Computed values

1. potassium sodium boride (K2Na3B3) in Cmce: r2SCAN net magnetic moment 0.00 μB per atom